When Se_S in Mg3S2Se in Immm (optimal growth conditions for forming the defect) is calculated with r²SCAN with HSE06 band edges, the formation energy with the Fermi level at midgap is 0.04 eV.
When Cd3HgTe6Zn2 in Cm (+3% (100) biaxial strain) is calculated with DFT-r2SCAN, the lowest optical-branch frequency at the BZ center (negative for an imaginary mode) is 26.68 cm^-1.
When AgHfIn in Pmmn is calculated with DFT-r2SCAN, the density of states at the Fermi level is 0.60 per eV per atom.
We ran PBEsol + SOC on BaS3Ta in P6_3/mmc and found that its plasma frequency along the a axis is 1.8 eV and its ħω_p,c is 3.5 eV.
We ran DFT-r2SCAN on Co3P2Sc in C2/m and found that its Co–P nearest-neighbor distance is 2.11 Å and its Sc–P nearest-neighbor distance is 2.71 Å.
We ran r²SCAN+U on CsTiF4 in P4/nmm (at 300 K) and found that its force from third-order IFCs as % of that from second-order IFCs at classical thermal displacements is 23, its % of heat-carrying phonon scattering from 4ph processes is 19 and its tunnelling contribution as a percentage of thermal conductivity is 34.
When AuF6Sb in P-1 is calculated with DFT-r2SCAN, the mean atomic volume is 16 Å³ per atom.
We ran r²SCAN+rVV10 on GaKTe2 in C2/c and found that its D_calc is 4.32 g/cc, its signed distance to the hull of all other phases (positive above) is 15 meV/atom and its cohesion energy is 3.05 eV per atom.
We ran DFT-r2SCAN on InPd4Sc in C2/m and found that its bare Drude plasma energy is 4.64 eV, its smallest eigenvalue of the unscreened plasma frequency tensor is 4.34 eV, its plasmonic quality factor −ε_1/ε_2 at 633 nm is 0.20, its absorptance averaged over the solar spectrum in the opaque limit is 41 %, its VLT (10 nm film) is 27 % and its width of the hyperbolic frequency range is 0.00 eV.
We ran DFT-r2SCAN on F9GaLi2Rb3 in P-3m1 and found that its net spin moment is 0.1 μB per atom.
We ran r²SCAN+rVV10 on Ba8As5F in I-4 and found that its ΔE_hull is 36 meV/atom, its cohesion energy is 4.05 eV per atom and its D_calc is 5.22 g/cc.
We ran DFT-r2SCAN on the (100) facet of Al2SiTe in Pna2_1 and found that its surface energy σ is 0.7 J/m^2.
When Nb12Sn3V in Pmmm is calculated with DFT-r2SCAN, the net spin moment is 0.0 μB per atom.
When Br4OOsTl in C2/m is calculated with r²SCAN+rVV10, the EFG V_zz (Tl) is 5.11 ×10²¹ V/m², the EFG V_zz (O) is 2.11 ×10²¹ V/m², the quadrupole asymmetry parameter for oxygen is 0.35, the magnitude of the O quadrupole coupling constant is 1.31 MHz and the O NQR frequency ν_NQR (highest line) is 0.384 MHz.
We ran DFT-HSE06 on a neutral Ga-on-Sb antisite (site 3 of 6) in In3Ga5P2Sb6 in Pmm2 (32-atom cell, from the pure elements) (remark: doubtful: it includes the strain energy of another functional's geometry) and found that its formation energy E_f is 1.3 eV.
When BaCuO2 in C2/m is calculated with r²SCAN+U, the Cu–O nearest-neighbor distance is 1.73 Å and the Ba–O nearest-neighbor distance is 2.67 Å.
When C16H12Cl2CoN8 in P-1 is calculated with r²SCAN+rVV10, the b-axis hole effective mass is 1.2 m0.
When K2PRb in Fm-3m is calculated with r²SCAN+rVV10, the density-of-states mass of conduction electrons is 0.20 m0, the effective density of states in the conduction band at room temperature is 2.3e+18 per cm³, the energy separation to the next conduction band is 1.20 eV, the hole eff. mass is 1.6 m0, the m_h* (DOS) is 9.4 m0 and the N_v at room temperature is 7.2e+20 per cm³.
We ran DFT-r2SCAN on Pt5SbSc in P4/mmm and found that its bare Drude plasma energy is 2.52 eV, its smallest eigenvalue of the unscreened plasma frequency tensor is 2.23 eV, its ħω of the lowest plasmon is 11.98 eV, its absorptance averaged over the solar spectrum in the opaque limit is 38 %, its VLT (10 nm film) is 10 % and its width of the hyperbolic frequency range is 0.00 eV.
We ran r²SCAN+rVV10 on CdHgSeTe in R3m and found that its mean atomic volume is 32 Å³ per atom.
We ran r²SCAN+D3(BJ) on ClTeV in C2/m and found that its Voigt–Reuss–Hill shear modulus is 23.19 GPa, its Young's modulus E in the Hill approximation is 57.17 GPa and its Poisson's ratio (Voigt–Reuss–Hill average) is 0.233.
When the (11-20) surface of ZrTiNi2Ge2 in R3m (6.0 Å film) is calculated with DFT-HSE06, the theoretical energy gap is 0.0 eV.
We ran r²SCAN+rVV10 on P63mc GaN(10-10) on Fm-3m MgS(100) and found that its interfacial work of separation is 0.970 J/m^2, its smallest cross-interface atomic separation is 2.13 Å and its interface dipole potential is 0.490 eV.
We ran DFT-r2SCAN on Mn3Sb2 in R-3m and found that its average net Bader charge per Mn atom is 0.44 e and its average net Bader charge per Sb atom is -0.66 e.
When FeMnPt2 in I-4m2 is calculated with TM, the electronic density of states near the Fermi level (within about 0.2 eV) is 0.585 states/eV per atom, the Fermi velocity averaged over the Fermi surface is 3.791 10⁵ m/s, the spin polarization near the Fermi level is 49.15 % and the largest on-site spin moment is 3.548 Bohr magnetons.
We ran PBEsol+DMFT on a film with its surfaces parallel to the (001) planes of CoSe2 (thickness t ≈ 10 Å) and found that its largest screened d-shell local moment in the paramagnetic phase is 0.288 Bohr magnetons, its instantaneous d-shell moment (maximum over sites) is 1.474 Bohr magnetons and its quasiparticle mass enhancement is 1.308.
We ran DFT-r2SCAN on CoIr2Mo in Ama2 and found that its Co-projected spin moment magnitude from a calculation with spin-orbit coupling is 1.59 Bohr magnetons.
We ran r²SCAN+rVV10 on C2/m CuNbO3(110) on F-43m InSb(100) and found that its interfacial work of separation is 0.786 J/m^2, its smallest cross-interface atomic separation is 2.23 Å and its interface dipole potential is 0.707 eV.
When AgCs2F6Rh in Fm-3m is calculated with DFT-HSE06, the theoretical minimum direct band gap is 3.579 eV.
We ran DFT-r2SCAN on B2OsW2 in Pnnm and found that its bulk resistivity times mean free path along the axis where the product is largest is 20.2 ×10⁻¹⁶ Ω m².
When GeSiV in P3_212 is calculated with DFT-r2SCAN, the formation energy from the elements is -0.3 eV per atom.
We ran DFT-PBEsol on Ca2PtSn in P4/mmm and found that its theoretical energy gap is 0.0 eV.